First-principles data

We ran r2SCAN+rVV10 on CrTa4Se4 (Pbam, no. 55) and found that its total spin moment is 0.00 μB per formula unit.

We ran r2SCAN on cobalt monosilicide (CoSi) (Pnma, no. 62) and found that its magnetic moment per formula unit is 0.00 μB.